Computed values

Q: What does LAK give for a Cd substitutional on Ga (Cd_{Ga}) (site 1 of 2) in Al3 Ga1 N4 in Cm (1 in 4)?
A: The net spin magnetization integrated over the cell is 1 μB and the maximum local spin moment is 0.245 μB.